OsBr3Cl [Cc]
functional: r2SCAN+rVV10
total magnetic moment per atom: 0.00 μ_B/atom

Sr2NiCu3Si2 [P3m1]
functional: r²SCAN
distance between the nearest nickel and silicon atoms: 2.37 angstrom
distance between the nearest copper and silicon atoms: 2.39 angstrom
distance between the nearest strontium and nickel atoms: 2.95 angstrom
distance between the nearest strontium and copper atoms: 3.00 angstrom

BaGe2As2 [P42mc], barium vacancy (VBa), 2a site at (0, 0, 0)
functional: r2SCAN+rVV10 with HSE06 band edges
(-/0) level relative to the valence band maximum: 0.01 eV
(-/0) level's depth below the conduction band minimum: 0.69 eV
(2-/-) level relative to the valence band maximum: 0.04 eV
(2-/-) level's depth below the conduction band minimum: 0.66 eV

Cs2Cd5Sb4 [Cmcm]
functional: r2SCAN+rVV10
density ρ: 6.19 g/cm³
decomposition energy (negative if stable): -28 meV/atom
E_coh: 2.14 eV per atom

Sr3FeRhO7 [I4mm], (101) surface, ending in half a plane of Sr over O, Sr and O
functional: r²SCAN
mean specific surface energy: 1.11 J m-2
average isotropic surface stress (positive = tensile): 1.6 N/m

RbAuSeS2 [C2/c]
functional: PBEsol
K0: 15 GPa

Cs2NaSnOF5 [I4mm]
functional: r2SCAN shifted to the HSE06 gap
n(0): 1.55
electronic dielectric constant: 2.40
refractive index n (λ = 589 nm): 1.56
long-wavelength birefringence: 0.026
birefringence at 589 nm: 0.028
Abbe value: 61

Ca4ZrTi3Ge4O20 [P-1]
functional: r²SCAN
Eg (r2SCAN, no SOC): 3.42 eV